Calculated properties

Task: estimate the RPA@r²SCAN result for Zr4Se3S (I4mm).
Answer: ΔH_f -1.4 eV/atom

Task: estimate the r2SCAN meta-GGA result for VCdO3Cl (Pnma).
Answer: ΔH_f -2.1 eV/atom

Task: estimate the r²SCAN+rVV10 result for Cu6Sn5O16 (P-1).
Answer: ΔH_f -1.4 eV/atom

Q: What does OFR2 give for Pb2GeSi (P3m1) (remark: doubtful: it includes the strain energy of another functional's geometry)?
A: The ΔH_f is 0.3 eV/atom.